Calculated properties

## monoclinic CaF<sub>2</sub>·6H<sub>2</sub>O (C2, #5)
an optimally tuned hybrid results
calculated bandgap: 10.64 eV